First-principles data

Compound & Space group & measured & Method & Cohesive energy [eV per atom] \\
\hline
euclase (BeAlSiO$_5$H) & - & - & r2SCAN+rVV10 & 6.06 \\
Ti2GaN & P63/mmc & - & r2SCAN & 5.57 \\
trigonal tellurium & - & cohesive energy = 197 kJ/mol, or 2.04 eV per atom (heat of atomisation) & r2SCAN+rVV10 & 2.51 \\
olivine-type cadmium orthogermanate & - & - & r2SCAN & 4.02 \\